Simulation summary

## CH7N7O4 (No. 7)
mTASK results
remark: doubtful
reciprocal of the direction-averaged inverse hole effective mass: 6.982 m_e